At the HSE06 level, ScIrO4 (P21/c) shows an electron mass in the lightest direction of 1.9 m_e, an electron mass in the heaviest direction of 11 m_e, an electron density of states mass of 3.9 m_e, an effective density of conduction states at 300 K of 1.9e+20 per cm³, a hole mass of 4.2 m_e and a hole mass in the lightest direction of 2.9 m_e.